compound & space group & method & result \\
\hline
Cd3ZnSe4 & P-43m & r2SCAN+rVV10 & cell volume V 214.2 Å³; number of formula units Z 1 \\
PbSi$_5$C$_5$Sn & P3m1, #156 & PBEsol & unit cell volume (Z = 1) 166.8 Å³ \\
fcc La & Fm$\bar{3}$m, #225 & PBEsol & volume of the unit cell 135.3 Å³; number of atoms in the cell 4 \\
Co$_4$TiZr & F$\bar{4}$3m, #216 & HSE06 & conventional cell volume 298.7 Å³; number of formula units Z 4; volume per atom 12.45 Å³ \\